Calculated properties

compound, space group, case, method, remark, result, observed
Ti6NbZn, P4/mmm, -, r²SCAN, -, energy above hull 49 meV/atom; cohesive energy 4.52 eV/atom; states at Fermi level 1.10 per eV per atom; unenhanced Sommerfeld coefficient 20.80 mJ/(mol K²); density 5.45 g/cm³, -
RhZn, Pm-3m, -, PBEsol+DMFT, -, electronic heat capacity coefficient γ 2.556 mJ/(mol K²), -
La2NiPdGe4, Amm2, -, r²SCAN, -, energy above hull 2 meV/atom; cohesive energy 4.86 eV/atom; states at Fermi level 0.42 per eV per atom; unenhanced Sommerfeld coefficient 8.00 mJ/(mol K²); density 7.52 g/cm³, -
ScTiSn, P4/nmm, -, r²SCAN, -, energy above hull 0.0 meV/atom; cohesive energy 4.58 eV/atom; states at Fermi level 0.63 per eV per atom; unenhanced Sommerfeld coefficient 4.44 mJ/(mol K²); density 5.41 g/cm³; formation energy with spin-orbit coupling -0.589 eV/atom, -
Fe3F8·2H2O, P-1, -, r²SCAN+U, -, vibrational entropy (50 K) 24 J/(mol K); vibrational entropy (100 K) 90 J/(mol K); vibrational entropy (200 K) 226 J/(mol K); vibrational entropy (298 K) 338 J/(mol K); vibrational entropy (600 K) 571 J/(mol K); vibrational entropy (1000 K) 762 J/(mol K), -
Y2MnS4, Fd-3m, -, r²SCAN, -, isochoric heat capacity (50 K) 38.5 J/(mol K); isochoric heat capacity (100 K) 95.9 J/(mol K); isochoric heat capacity (200 K) 146.3 J/(mol K); isochoric heat capacity (298 K) 161.0 J/(mol K); isochoric heat capacity (600 K) 170.8 J/(mol K); isochoric heat capacity (1000 K) 173.6 J/(mol K), -
amorphous Se0.54Te0.25Si0.15Ge0.06, -, -, r²SCAN+rVV10, a learned potential made the glass, vibrational entropy at 300 K 4.96 k_B per atom; zero-point energy 30.0 meV/atom, -
Al-substituted AgIn (2 of 10 In sites), -, -, r²SCAN, it fails the test of stability, volume change on forming from the elements -2.59 %; heat of formation 0.00466 eV/atom; energy above competing phases 0.051 eV/atom, -
FeVTe4, Pmn21, -, r²SCAN+rVV10, -, energy above hull 71 meV/atom; cohesive energy 3.57 eV/atom; states at Fermi level 0.38 per eV per atom; unenhanced Sommerfeld coefficient 5.34 mJ/(mol K²); density 6.85 g/cm³; formation energy with spin-orbit coupling -0.253 eV/atom, -
ScNiC2, P4/nmm, -, PBEsol+DMFT, -, electronic heat capacity coefficient γ 4.620 mJ/(mol K²), -
orthorhombic ZnGeN2, Pna21, element: N, "r²SCAN, harmonic, at constant volume", -, harmonic heat capacity at 298 K by r2SCAN 70.4 J/(mol K), -
Ti2SSeTe2, Pm, -, PBEsol+DMFT, -, electronic heat capacity coefficient γ 5.826 mJ/(mol K²), -
Zn2GaTaN4, Pmn2_1, -, r²SCAN, -, vibrational entropy (50 K) 10.4 J/(mol K); vibrational entropy (100 K) 41.6 J/(mol K); vibrational entropy (200 K) 104.0 J/(mol K); vibrational entropy (298 K) 156.8 J/(mol K); vibrational entropy (600 K) 274.4 J/(mol K); vibrational entropy (1000 K) 371.2 J/(mol K), -
Y2CoSb, P21/m, -, r²SCAN, -, energy above hull 126 meV/atom; cohesive energy 4.53 eV/atom; states at Fermi level 0.58 per eV per atom; unenhanced Sommerfeld coefficient 5.48 mJ/(mol K²); density 6.11 g/cm³; formation energy with spin-orbit coupling -0.650 eV/atom, -
RhPd3Pt2, P4/mmm, -, r²SCAN, -, energy above hull 39 meV/atom; cohesive energy 4.84 eV/atom; states at Fermi level 1.40 per eV per atom; unenhanced Sommerfeld coefficient 19.86 mJ/(mol K²); density 15.07 g/cm³; formation energy with spin-orbit coupling 0.005 eV/atom, -
Ca2Pt3GaGe4, P-4m2, -, r²SCAN, -, energy above hull 46 meV/atom; cohesive energy 4.69 eV/atom; states at Fermi level 0.39 per eV per atom; unenhanced Sommerfeld coefficient 9.2 mJ/(mol K²); density 9.00 g/cm³; formation energy with spin-orbit coupling -0.718 eV/atom, -
Y3Pt7Si4, C2/m, -, r²SCAN, -, energy above hull 14 meV/atom; cohesive energy 6.23 eV/atom; states at Fermi level 0.33 per eV per atom; unenhanced Sommerfeld coefficient 10.8 mJ/(mol K²); density 12.17 g/cm³; formation energy with spin-orbit coupling -1.153 eV/atom, -
In-substituted Cu3Sn (5 of 10 Sn sites), -, -, r²SCAN, -, volume change on forming from the elements -9.07 %; heat of formation -0.00688 eV/atom; energy above competing phases 0.022 eV/atom, -
Sc5Ru6Sb, Immm, -, r²SCAN, -, energy above hull 0.0 meV/atom; cohesive energy 5.63 eV/atom; states at Fermi level 0.47 per eV per atom; unenhanced Sommerfeld coefficient 13.3 mJ/(mol K²); density 8.13 g/cm³; formation energy with spin-orbit coupling -0.592 eV/atom, -
V14MoAu, P4/mmm, -, r²SCAN, -, energy above hull 0.0 meV/atom; cohesive energy 4.72 eV/atom; states at Fermi level 0.96 per eV per atom; unenhanced Sommerfeld coefficient 36.3 mJ/(mol K²); density 7.64 g/cm³; formation energy with spin-orbit coupling -0.076 eV/atom, -
Sc6Rh5Ga, Immm, -, r²SCAN, -, energy above hull 38 meV/atom; cohesive energy 5.49 eV/atom; states at Fermi level 0.46 per eV per atom; unenhanced Sommerfeld coefficient 13.1 mJ/(mol K²); density 6.98 g/cm³, -
V2CO, I41/amd, on the lattice of Ti2CO, PBEsol+DMFT, -, electronic heat capacity coefficient γ 21.160 mJ/(mol K²), -
MnIr4Al3, I4/mmm, -, r²SCAN, -, energy above hull 3 meV/atom; cohesive energy 6.22 eV/atom; states at Fermi level 0.16 per eV per atom; unenhanced Sommerfeld coefficient 2.96 mJ/(mol K²); density 13.83 g/cm³; formation energy with spin-orbit coupling -0.884 eV/atom, -
amorphous Ca0.55Al0.45, -, -, r²SCAN, a learned potential made the glass, states at Fermi level 0.57 per eV per atom; bare Sommerfeld coefficient 1.6 ×10⁻⁴ k_B/K per atom, -
Ba2SiP3, Cmce, -, r²SCAN+rVV10, -, energy above hull 92 meV/atom; cohesive energy 4.26 eV/atom; states at Fermi level 0.38 per eV per atom; unenhanced Sommerfeld coefficient 5.34 mJ/(mol K²); density 4.00 g/cm³, -
Ba3Bi2Sb4, C2/m, -, r²SCAN+rVV10, -, energy above hull 93 meV/atom; cohesive energy 3.33 eV/atom; states at Fermi level 0.18 per eV per atom; unenhanced Sommerfeld coefficient 3.87 mJ/(mol K²); density 6.54 g/cm³; formation energy with spin-orbit coupling -0.791 eV/atom, -
CoZn3, I4/mmm, on the lattice of CoPt3, PBEsol+DMFT, -, electronic heat capacity coefficient γ 11.364 mJ/(mol K²), -
La2(HPO3)3·2H2O, P-1, -, r²SCAN, -, isochoric heat capacity (50 K) 69 J/(mol K); isochoric heat capacity (100 K) 161 J/(mol K); isochoric heat capacity (200 K) 264 J/(mol K); isochoric heat capacity (298 K) 331 J/(mol K); isochoric heat capacity (600 K) 439 J/(mol K); isochoric heat capacity (1000 K) 497 J/(mol K), -
Ti6Al2O, -, "(0001)-oriented slab, thickness ≈ 9 Å, indices referred to the ordered cell, Zr substituted for the outermost Ti", PBEsol+DMFT, -, electronic heat capacity coefficient γ 26.973 mJ/(mol K²), -
K2NiF4-type C2S (Ca2SiO4), -, -, r²SCAN, -, vibrational entropy (50 K) 2.1 J/(mol K); vibrational entropy (100 K) 16.8 J/(mol K); vibrational entropy (200 K) 63.0 J/(mol K); vibrational entropy (298 K) 107.8 J/(mol K); vibrational entropy (600 K) 209.3 J/(mol K); vibrational entropy (1000 K) 294.0 J/(mol K), "Ca2SiO4 (β (larnite), P21/c): standard entropy = 127.7 J/(mol K) (298 K)"
Cr3GaC, Pm-3m, -, r²SCAN, -, energy above hull 81 meV/atom; cohesive energy 4.19 eV/atom; states at Fermi level 0.41 per eV per atom; unenhanced Sommerfeld coefficient 4.85 mJ/(mol K²); density 6.40 g/cm³, -
Sc3PdN, Cmcm, -, r²SCAN, -, energy above hull 80 meV/atom; cohesive energy 5.39 eV/atom; states at Fermi level 0.60 per eV per atom; unenhanced Sommerfeld coefficient 7.05 mJ/(mol K²); density 5.09 g/cm³, -